Calculated properties

| crystal | space group | method | unit-cell volume (Z = 2) [Å³] |
|---|---|---|---|
| GeBi2SeTe3 | Imm2 | r2SCAN | 469.0 |